First-principles data

formula	symmetry	theory	result
Ni1 O6 Sb1 Sr2	I4/m	r²SCAN+U	mean Bader charge (Sr) 1.63 e; mean Bader charge (Ni) 1.52 e; mean Bader charge (Sb) 3.03 e; mean Bader charge (O) -1.30 e
Ag1 F4 Rb1	I4/mcm	r2SCAN	mean Bader charge (Rb) 0.93 e; mean Bader charge (Ag) 1.53 e; mean Bader charge (F) -0.61 e
Y2Co3Ga4	Fmmm	r2SCAN	mean Bader charge (Y) 1.59 e; mean Bader charge (Co) -0.51 e; mean Bader charge (Ga) -0.41 e
O7 V3	P2₁	r²SCAN+U	mean Bader charge (V) 2.33 e; mean Bader charge (O) -1.00 e
Cu1 Ga1 Mg1	P6̄2m	r2SCAN	mean Bader charge (Mg) 1.59 e; mean Bader charge (Cu) -0.98 e; mean Bader charge (Ga) -0.61 e
Co1 Ir3 O12 Sr4	P1̄	r²SCAN+U	mean Bader charge (Sr) 1.64 e; mean Bader charge (Co) 1.50 e; mean Bader charge (Ir) 1.91 e; mean Bader charge (O) -1.15 e
ordered Mg₀.₅Cd₀.₅S	Pna2₁	r2SCAN	mean Bader charge (Mg) 1.68 e; mean Bader charge (Cd) 0.95 e; mean Bader charge (S) -1.31 e
Ga2 Ti4 Zr1	Cmmm	r2SCAN	mean Bader charge (Zr) 1.36 e; mean Bader charge (Ti) 0.40 e; mean Bader charge (Ga) -1.48 e
Cd1 F9 K3 Zn2	P3̄m1	r2SCAN	mean Bader charge (K) 0.90 e; mean Bader charge (Cd) 1.49 e; mean Bader charge (Zn) 1.52 e; mean Bader charge (F) -0.80 e
Sb1 Sn1 Sr1	Cmcm	r²SCAN+rVV10	mean Bader charge (Sr) 1.37 e; mean Bader charge (Sn) -0.08 e; mean Bader charge (Sb) -1.29 e
As2 Pd1	Pnnm	r2SCAN	mean Bader charge (Pd) -0.12 e; mean Bader charge (As) 0.06 e
Mg4 Y1 Zn1	Pmma	r2SCAN	mean Bader charge (Y) 1.30 e; mean Bader charge (Mg) 0.66 e; mean Bader charge (Zn) -3.63 e
Cr1 Fe1 O3	R3̄	r²SCAN+U	mean Bader charge (Fe) 1.89 e; mean Bader charge (Cr) 1.89 e; mean Bader charge (O) -1.26 e
ordered InSb₀.₇₅As₀.₂₅	P4̄3m	r²SCAN+rVV10	mean Bader charge (In) 0.60 e; mean Bader charge (Sb) -0.54 e; mean Bader charge (As) -0.80 e
Al2 Co2 Y1	I4/mmm	r2SCAN	mean Bader charge (Y) 1.72 e; mean Bader charge (Co) -2.19 e; mean Bader charge (Al) 1.33 e
S3 Sn1 V1	Pnma	r²SCAN+rVV10	mean Bader charge (Sn) 1.21 e; mean Bader charge (V) 1.56 e; mean Bader charge (S) -0.92 e